Simulation summary

sodium yttrium sulfide (NaYS2) (R-3m, No. 166), holes by r2SCAN with spin–orbit coupling -> peak thermoelectric power factor per relaxation time at 300 K 16 ×10¹⁰ W/(m K² s), peak thermoelectric power factor per relaxation time at 600 K 43 ×10¹⁰ W/(m K² s), peak thermoelectric power factor per relaxation time at 900 K 64 ×10¹⁰ W/(m K² s)
cubic CdTe(110) on cubic PtP2(110) by r2SCAN+rVV10 -> W_sep 0.82 J m-2, minimum atom–atom distance between film and substrate 2.48 Å, interfacial dipole -0.57 eV
rhombohedral Bi4Se3(0001) on cubic Cu3Au(110) by r2SCAN+rVV10 -> W_sep 1.20 J m-2, minimum atom–atom distance between film and substrate 2.79 Å, contact potential difference Φ(Bi4Se3) − Φ(Cu3Au) -0.395 eV
CoCuAs (F-43m) by r2SCAN+rVV10 -> density of states within about 0.2 eV of the Fermi energy 0.859 states/eV per atom, average Fermi velocity 4.391 10⁵ m/s
WC-type tantalum nitride, +0.75% biaxial strain parallel to (10-10) by PET-MAD-S 1.6 (machine-learned potential) -> lowest Γ-point phonon frequency excluding acoustic modes (imaginary reported as negative) 474.4 1/cm
ordered YIn0.5Ga0.5 (P4/mmm, No. 123) by DFT (r2SCAN) -> average net Bader charge per Y atom 1.41 e, average net Bader charge per In atom -1.29 e, average net Bader charge per Ga atom -1.53 e
Fr2ThPo3 (C2/m, No. 12) by r2SCAN+rVV10 -> average net Bader charge per Fr atom 0.74 e, average net Bader charge per Th atom 1.96 e, average net Bader charge per Po atom -1.14 e
Rb2PbHgF6 (Fm-3m) by r2SCAN shifted to the HSE06 gap -> direct absorption onset at α = 10 μm⁻¹ 4.17 eV, optical absorption coefficient for vertical transitions at a wavelength of 589 nm 0.00 per μm, limiting efficiency of a 0.5-micrometre-thick solar cell based on the direct absorption spectrum 0.0 %
Mg2AlTi3S8 (R-3m) by DFT (r2SCAN) -> bulk modulus 81 GPa
Ba2CaTeO6 (Fm-3m, No. 225), (100)-oriented surface, top layer O, then 2 Ba, from the bulk band edges by DFT (r2SCAN) -> VBM depth below vacuum 4.7 eV
cubic Pt(110) on orthorhombic PbBr2(001), coincidence cell 2 by r2SCAN+rVV10 -> minimum atom–atom distance between film and substrate 2.44 Å, interfacial dipole 0.526 eV
TiMo2S5Se (Cm, No. 8), 2D sheet, 2L by EV93 (remark: doubtful) -> VBM depth below vacuum 5.5 eV
Ru4Pt2Ga7 (I4/mmm, No. 139), (110)-oriented surface by DFT (r2SCAN) -> workfunction 4.8 eV
C19H14FeNO3Re (P-1, No. 2) by r2SCAN+rVV10 -> closest H–C contact distance 1.08 Å, closest C–O contact distance 1.16 Å, closest N–C contact distance 1.28 Å, shortest C–C bond length 1.42 Å, closest Re–C contact distance 1.90 Å, closest Fe–C contact distance 2.02 Å
CaZr(SO4)3 (R3c, No. 161) by hybrid DFT (HSE06) -> high-frequency dielectric constant ε_∞ 2.38, index of refraction 1.54, birefringence δ 0.005, reflectivity below the band gap 0.045, α_el 20.7 Å³ per formula unit
Fm-3m SrCl2(111) on P63mc CdSe(10-10) by r2SCAN+rVV10 with HSE06 band edges -> hole barrier from SrCl2 into CdSe -2.33 eV, electron barrier from CdSe into SrCl2 2.86 eV